Q: What does r2SCAN meta-GGA give for InAl5AsSb5 (space group P3m1) (+3% biaxial strain in the (11-20) plane, other dimensions held)?
A: The strain energy is 20.96 meV atom⁻¹ and the average in-plane stress (σxx + σyy)/2 (tensile > 0) is 3.587 GPa.

Q: What does r2SCAN + SOC give for w-boron arsenide?
A: The a-axis Seebeck coefficient αa (undoped, T = 900 K) is -279 μV/K and the thermopower S (undoped, c direction, 900 K) is 333 μV/K.

Task: estimate the r2SCAN meta-GGA result for HfTiFe2 (space group #225).
Answer: rigidity modulus 104 GPa, elastic modulus 265 GPa, Poisson's ratio σ 0.27, ρ 10 g/cm3, hydrostatic bulk modulus 192 GPa and universal anisotropy index A^U 0.43

Q: What does r2SCAN meta-GGA give for Ag2CuAlSe4 (space group #82) (uniaxially strained by +2.4% along [001])?
A: The average DOS within approximately ±0.2 eV of the Fermi level is 0.757 states/eV per atom, the strain energy is 0.778 meV atom⁻¹ and the uniaxial stress (tension positive) is 0.535 GPa.

Q: What does r2SCAN meta-GGA give for CoGa2Al (space group Cmcm)?
A: The elastic tensor component C44 is 62.8 GPa, the elastic tensor component C55 is 101 GPa and the elastic tensor component C66 is 72.9 GPa.

Task: estimate the r2SCAN+rVV10 shifted to the HSE06 gap result for Ba2ZnSe3 (space group #62).
Answer: computed onset energy in excess of the band gap Eg 0.15 eV, direct optical absorption onset E_onset at 10 μm⁻¹ 3.47 eV, direct contribution to the absorption coefficient at 589 nm 0.00 per μm and theoretical maximum power conversion efficiency of a 0.5 μm thick solar cell from direct absorption 7.2 %

Task: estimate the r2SCAN meta-GGA result for cubic Laves phase LuFe2.
Answer: volume-normalised absorption cross-section of a small spherical particle in water over 400–700 nm 16 μm²/μm³ and volume-normalised absorption cross-section of a small spherical particle in water over 700–1350 nm 4.9 μm²/μm³

Task: estimate the HSE06 hybrid DFT result for NiO (space group Fm-3m) (temperature: 300).
Answer: four-phonon scattering rate normalized to the total rate for heat-carrying phonons at room temperature (BTE at the HSE06 level) 10.5 % and HSE06 BTE mean free path Λ50 at 50% thermal conductivity accumulation at room temperature 164.2 nm

Task: estimate the r2SCAN meta-GGA result for Y2Ni12Si7 (space group #174).
Answer: average net Bader charge per Y atom 1.72 e, average net Bader charge per Ni atom -0.40 e and average net Bader charge per Si atom 0.20 e

Q: What does r2SCAN meta-GGA give for an isolated Pb solute atom in Ti6CN2 (space group #136)?
A: The enthalpy of solution of Pb is 4.90 eV, the solution enthalpy ΔH_sol of Pb at the solid solubility limit is 5.42 eV and the ΔV per Pb atom is 9.5 Å³.

Task: estimate the r2SCAN+rVV10 result for a-Hf0.64Si0.2Zr0.16OxNy (N/(N+O) = 0.12) (remark: a learned potential made the glass).
Answer: average BEC of Hf 4.88 e, average BEC of N -2.92 e, average BEC of O -2.39 e, average BEC of Si 3.58 e and average BEC of Zr 4.92 e

Task: estimate the r2SCAN+D3(BJ) result for Ag incorporated on the Cd sublattice (site 2 of 2) in AcCd2BiO6 (space group #146) (1 of 6 replaced).
Answer: cell spin magnetic moment 1 Bohr magnetons and largest single-site spin moment (m_max) 0.395 Bohr magnetons